Simulation summary

| Compound | Space group | Method | Remark | Result |
|---|---|---|---|---|
| AgGaP2Se6 | C2 | HSE06+D3(BJ) | - | unit cell volume 449.0 Å³; number of formula units Z 2 |
| Cd$_{15}$ZnSe$_{16}$S$_{16}$ | P1 | DFT-r2SCAN | - | unit cell volume (48 atoms) 1092 Å³ |
| HfSnSi2O8 | I-4 | DFT-PBEsol | - | cell volume 234.0 Å³; number of atoms in the cell 24 |
| SnGe3Se2Te2 | C2/m | DFT-PBEsol | - | cell volume 397.7 Å³; number of formula units Z 2 |
| Cu$_{2}$SiO$_{3}$(SeO$_{3}$) | P-1 | r²SCAN+rVV10 | - | volume of the conventional unit cell 511.2 Å³; number of atoms in the cell 40; volume per atom 12.78 Å³ |
| Sn$_{4}$As$_{3}$Se | Cmmm | DFT-PBEsol | - | cell volume V (16 atoms) 383.1 Å³ |
| GaCl$_{2}$ | Cm | rev-vdW-DF2 | doubtful: it relaxed to a cell whose proportions differ from the given one's by over 8% | unit cell volume 337.4 Å³; number of atoms in the cell 12 |
| AuAsAt | P-1 | r²SCAN+rVV10 | - | volume of the conventional unit cell (6 atoms) 187.3 Å³ |
| RbRaF6 | Pm-3 | DFT-r2SCAN | - | cell volume (Z = 1) 140.1 Å³ |
| ZrTi5Ga2C2 | Amm2 | DFT-HSE06 | - | unit cell volume 290.4 Å³; number of atoms in the cell 20 |
| D03-ordered Fe$_{3}$Al | - | TM | - | unit cell volume 183.2 Å³; number of atoms in the cell 16; volume per atom 11.45 Å³ |
| SrIrSiO6 | P312 | DFT-r2SCAN | - | unit cell volume 114.8 Å³; number of formula units Z 1; volume per atom 12.75 Å³ |